Ce1 Cs2 F6 (space group Fm-3m) by DFT-PBEsol -> density 4.18 g/cm3